DFT results

Hf2N2S (Immm) by DFT-r2SCAN => electron effective mass 0.57 electron masses